Computed values

Sb4SiSe2S6 (R3m) by HSE → calculated energy band gap 1.41 eV
As4Au2Ba3Hg2 (P-3m1, #164) by GGA-PBEsol → calculated energy band gap 0.00 eV
MoSi31 (Cm) by HSE → calculated energy band gap 1.16 eV
Al5FeMn2 (Amm2, #38) by HSE → calculated energy band gap 0.00 eV
BiNSr4Te (I4mm, #107) by HSE → calculated energy band gap 1.34 eV
Ni2PtAl3 (Cmmm), on the lattice of Ru2PtAl3 by HSE → calculated energy band gap 0.00 eV
BaO8PbW2 (I-4m2, #119) by DSH → calculated energy band gap 7.26 eV
BiBrSr2 (R-3m, #166) by HSE → calculated energy band gap 1.14 eV
Cs2F7Hg2Rb (I4/mmm, #139) by HSE → calculated energy band gap 3.07 eV
CdMgSe2 (P-4m2, #115) by HSE → calculated energy band gap 2.50 eV
Al3Ca2MgNi4 (P-4m2, #115) by r²SCAN → calculated energy band gap 0.00 eV
CaNO2Ta (I4/mcm, #140) by r²SCAN → calculated energy band gap 1.54 eV [measured: CaNO2Ta (perovskite, Pnma): band gap = 2.4 eV]